First-principles data

According to r²SCAN+rVV10, Cr2(NH3)6(NH2)3I3 (P63/mmc) has a formation energy relative to the convex hull of 0.0 meV/atom, a cohesion energy of 3.46 eV per atom, a density ρ of 2.44 g/cm^3 and a formation energy with SOC of -0.537 eV per atom. According to r²SCAN+U, Ca3MgFe2(CO3)6 (P-1) (at 600 K) has a frequency at which the normalised accumulated lattice thermal conductivity for 100 nm crystallites reaches 50% of 87 cm-1 and a frequency at which the normalised accumulated lattice thermal conductivity for 100 nm crystallites reaches 90% of 217 cm-1.